Simulation summary

r2SCAN predicts that the potassium sodium plutonium oxide K3NaPu2O6 (C2/c, monoclinic) has a hole effective density of states (Nv) at 300 K of 3.5e+20 cm⁻³, a VB1–VB2 splitting in the spin channel of the VBM of 0.00 eV and a separation of the valence-band edges of the two spin channels of 2.21 eV. r²SCAN+rVV10 gives the francium lithium americium bromide Fr2LiAmBr6 (Fm-3m, cubic) a hole effective density of states (Nv) at 300 K of 4.1e+20 cm⁻³, a VB1–VB2 splitting in the spin channel of the VBM of 0.00 eV and a separation of the valence-band edges of the two spin channels of 0.88 eV. r²SCAN+U+rVV10 gives C2H18CoN2O12S2 (P-1, triclinic) a hole effective density of states (Nv) at 300 K of 8.3e+20 cm⁻³, a VB1–VB2 splitting in the spin channel of the VBM of 0.25 eV and a separation of the valence-band edges of the two spin channels of 0.48 eV. r²SCAN+U gives the nickel manganese fluoride NiMnF6 (R-3, rhombohedral) a hole effective density of states (Nv) at 300 K of 1.2e+21 cm⁻³, a VB1–VB2 splitting in the spin channel of the VBM of 0.02 eV and a separation of the valence-band edges of the two spin channels of 0.28 eV. r²SCAN+U predicts that Cu2Mn3Sn(PO4)6 (P1, triclinic) has a hole effective density of states (Nv) at 300 K of 8.9e+19 cm⁻³, a VB1–VB2 splitting in the spin channel of the VBM of 0.34 eV and a separation of the valence-band edges of the two spin channels of 0.94 eV. r²SCAN+U predicts that the cesium lithium chromium oxide Cs2LiCrO4 (Cc, monoclinic) has a hole effective density of states (Nv) at 300 K of 9.3e+20 cm⁻³, a VB1–VB2 splitting in the spin channel of the VBM of 0.00 eV and a separation of the valence-band edges of the two spin channels of 2.39 eV.